## Bi₃Mn₂O₇ (Cm, #8)
HSE results
calculated minimum direct energy gap: 1.73 eV
bandgap calculated with spin–orbit coupling (SOC): 1.49 eV

## BaSn(AsO₄)₂ (C2/m, #12)
HSE results
calculated minimum direct energy gap: 5.00 eV
bandgap calculated with spin–orbit coupling (SOC): 4.87 eV
density: 4.78 g cm⁻³
ΔE vs. competing phases: -26 meV atom⁻¹

## K₂PdSe₁₀ (Pbam, #55), cell and ions relaxed in r2SCAN+rVV10
HSE06 with spin-orbit coupling results
calculated minimum direct energy gap: 1.61 eV

## HgZnPdF₆ (P3̄1c, #163)
HSE results
calculated minimum direct energy gap: 3.19 eV

## BaCdAsF (P4/nmm, #129)
HSE results
calculated minimum direct energy gap: 1.65 eV
bandgap calculated with spin–orbit coupling (SOC): 1.54 eV

## Li₃GeSb₃Te₇ (R3m, #160)
HSE results
calculated minimum direct energy gap: 1.16 eV

## CaFe₂O₄ (I4₁/amd, #141)
HSE results
calculated minimum direct energy gap: 3.44 eV
experiment: CaFe2O4 (Pnma): band gap 1.9 eV (p-type)

## Ga₂Te₃ (Cc, #9)
HSE results
calculated minimum direct energy gap: 1.59 eV
bandgap calculated with spin–orbit coupling (SOC): 1.16 eV
density: 5.39 g cm⁻³
ΔE vs. competing phases: -2 meV atom⁻¹
experiment: Ga2Te3 (sphalerite, F-43m): band gap 1.35 eV (298 K); Ga2Te3 (α, F-43m): density 5.57 g/cm³ (300 K)

## KBa2Ga2F11 (I4/mmm)
HSE results
calculated minimum direct energy gap: 8.71 eV
bandgap calculated with spin–orbit coupling (SOC): 8.71 eV

## Ba₂Ti₆O₁₁N₂ (Cm, #8)
r²SCAN results
calculated minimum direct energy gap: 2.56 eV

## YMg2O2(PO4) (C2)
r2SCAN+rVV10 results
calculated minimum direct energy gap: 3.29 eV

## BaFe₂O(BO₃)₂ (R32, #155)
HSE results
calculated minimum direct energy gap: 4.62 eV